Calculated properties

crystal, symmetry, system, functional, CV(298 K) from r2SCAN harmonic phonons [J/(mol K)]
Ta3Te4, P6_3/m, element: Te, "r2SCAN+rVV10, harmonic, at constant volume", 168.7
RuSb2Te, P2_1/c, element: Sb, "r2SCAN, harmonic, at constant volume", 94.8